Simulation summary

LuGe$_2$ (#65) | DFT (PBEsol) | unit cell volume (Z = 4) 231.0 Å³
Pt$_2$NiCdO$_6$ (#65) | r2SCAN+U | volume of the unit cell (20 atoms) 223.8 Å³
MoSSe (#59) | r2SCAN+D3(BJ)-ATM | cell volume 234.4 Å³ | number of formula units Z 4 | volume per atom 19.53 Å³
Co$_3$Fe$_3$Mn$_2$ (#166) | MEAM (force field) | unit cell volume (hexagonal axes, Z = 3) 279.7 Å³
C$_8$H$_6$O$_2$ (#14) | r2SCAN+D3(BJ)-ATM | unit cell volume (32 atoms) 320.5 Å³
Ta$_3$Zr$_5$C$_8$ (#166) | DFT (PBE) | cell volume V (hexagonal axes, Z = 3) 588.5 Å³
In$_3$Cu$_2$ (#164) | DFT (PBEsol) | unit cell volume (5 atoms) 94.70 Å³
half-Heusler CoZrSb (#216) | DFT (PBEsol) | unit cell volume 218.4 Å³ | number of formula units Z 4
wurtzite LiI | DFT (r2SCAN) | unit-cell volume (4 atoms) 133.2 Å³ | volume per atom 33.31 Å³
Nb4VN5 (P63/mmc) | DFT (r2SCAN) | unit cell volume 209.8 Å³ | number of formula units Z 2
GaInTe$_2$ (#23) | DFT (r2SCAN) | unit-cell volume 495.9 Å³ | number of formula units Z 4
Al$_4$Au$_3$AgO$_8$ (#44) | DFT (PBEsol) | conventional cell volume 353.3 Å³ | number of atoms in the cell 32 | volume per atom 11.04 Å³
KCl | PBEsol+SOC | conventional cell volume 244.0 Å³ | number of formula units Z 4
NbHfCl$_6$ (#225) | RPBE | cell volume 968.2 Å³ | number of atoms in the cell 32 | volume per atom 30.25 Å³
TiCu$_{28}$La$_3$O$_{48}$ (#1) | r2SCAN+U | volume of the unit cell 772.0 Å³ | number of formula units Z 1
AlGaPdNi (#99) | DFT (r2SCAN) | cell volume V 52.32 Å³ | number of atoms in the cell 4
AuLa (#62) | SevenNet-l3i5 (machine-learned potential) | unit cell volume 224.8 Å³ | number of atoms in the cell 8 | volume per atom 28.09 Å³
Al$_2$CuRh (#123) | DFT (r2SCAN) | cell volume 52.48 Å³ | number of formula units Z 1
RhCo4Ni (Cm) | PET-OMat-S (machine-learned potential) | volume of the unit cell 137.8 Å³ | number of atoms in the cell 12
TaTi (#166) | DFT (PBEsol) | cell volume (hexagonal axes) 104.8 Å³ | number of atoms in the cell 6
In3Al2PSb4 (R3m) | MACE-MPA-0 (machine-learned potential) | volume of the unit cell (hexagonal axes) 941.5 Å³ | number of formula units Z 3
K$_4$SSe (#123) | DFT (PBEsol) | cell volume 206.5 Å³ | number of formula units Z 1
Ti2Al2C3 (C2/m) | DFT (PBEsol) | cell volume V (14 atoms) 156.3 Å³
Hf$_3$GeO$_8$ (#115) | DFT (PBEsol) | volume of the conventional unit cell 128.8 Å³ | number of formula units Z 1
Sn$_3$Ge$_5$ (#215) | DFT (PBE) | volume of the unit cell 227.4 Å³ | number of atoms in the cell 8
Au$_6$BaO$_4$ (#225) | DFT (r2SCAN) | conventional cell volume 2769 Å³ | number of atoms in the cell 88
La$_3$NaGeSe$_3$ (#214) | DFT (r2SCAN) | unit cell volume 1883 Å³ | number of atoms in the cell 64
Co$_3$Ni (#221) | DFT (PBEsol) | cell volume (4 atoms) 41.51 Å³ | volume per atom 10.38 Å³
Al$_2$Zn$_{10}$Ca (#69) | DFT (r2SCAN) | unit cell volume 818.5 Å³ | number of formula units Z 4
CrKRbO$_3$ (#2) | r2SCAN+U | cell volume (Z = 2) 194.0 Å³
CoHf$_8$ (#139) | DFT (PBEsol) | unit-cell volume 356.4 Å³ | number of formula units Z 2
Ta3GeSi5 (C2) | DFT (PBEsol) | unit cell volume (18 atoms) 262.2 Å³